Q: What does r²SCAN give for N-melilite (Y2Si3O3N4) (remark: signs depend on the cell's orientation)?
A: The linear electrooptic coefficient r41 (electronic only) is 0.62 pm/V and the linear electrooptic coefficient r63 (electronic only) is 0.61 pm/V.

Q: What does r²SCAN and r²SCAN+rVV10 give for triclinic ZnInAlTe2Se2 in P1, triclinic (remark: signs depend on the cell's orientation)?
A: The linear electrooptic coefficient r63 (electronic only) is 3.56 pm/V, the linear electrooptic coefficient r52 (electronic only) is 3.56 pm/V, the linear electrooptic coefficient r41 (electronic only) is 3.47 pm/V, the linear electrooptic coefficient r11 (electronic only) is 0.55 pm/V, the linear electrooptic coefficient r53 (electronic only) is 0.39 pm/V and the linear electrooptic coefficient r42 (electronic only) is -0.67 pm/V.

Q: What does r²SCAN give for inverse spinel magnesium indate in P4_122, tetragonal (remark: signs depend on the cell's orientation)?
A: The linear electrooptic coefficient r41 (electronic only) is 0.00 pm/V.

Task: estimate the r²SCAN result for Sr2Si5N8 in Pmn21 (remark: signs depend on the cell's orientation).
Answer: linear electrooptic coefficient r23 (electronic only) 0.19 pm/V, linear electrooptic coefficient r13 (electronic only) 0.39 pm/V, linear electrooptic coefficient r33 (electronic only) -0.02 pm/V, linear electrooptic coefficient r42 (electronic only) 0.20 pm/V and linear electrooptic coefficient r51 (electronic only) 0.39 pm/V

Task: estimate the r²SCAN and r²SCAN+rVV10 result for rhombohedral In7Te10 in R32, rhombohedral (remark: signs depend on the cell's orientation).
Answer: linear electrooptic coefficient r11 (electronic only) -1.66 pm/V and linear electrooptic coefficient r41 (electronic only) 0.00 pm/V

Task: estimate the r²SCAN result for Hf3GeO8 in I-42m (remark: signs depend on the cell's orientation).
Answer: linear electrooptic coefficient r41 (electronic only) -0.51 pm/V and linear electrooptic coefficient r63 (electronic only) -0.47 pm/V

Task: estimate the r²SCAN result for tetragonal Cu4TiSe4 in I-42m, tetragonal (remark: signs depend on the cell's orientation).
Answer: linear electrooptic coefficient r63 (electronic only) 4.85 pm/V and linear electrooptic coefficient r41 (electronic only) 4.74 pm/V

Task: estimate the r²SCAN and r²SCAN+rVV10 result for BiGaTe in Cm (remark: signs depend on the cell's orientation).
Answer: linear electrooptic coefficient r11 (electronic only) 1.86 pm/V, linear electrooptic coefficient r31 (electronic only) 0.80 pm/V, linear electrooptic coefficient r13 (electronic only) 0.62 pm/V, linear electrooptic coefficient r62 (electronic only) -1.82 pm/V, linear electrooptic coefficient r51 (electronic only) 0.62 pm/V and linear electrooptic coefficient r23 (electronic only) 0.99 pm/V